DFT results

KMgBi [P4/nmm] was studied in r2SCAN's harmonic phonons, where its zero-point shift of the gap at a fixed lattice, with r2SCAN's phonons equals -50 meV and its shift of the gap at 300 K at a fixed lattice, with r2SCAN's phonons equals -110 meV.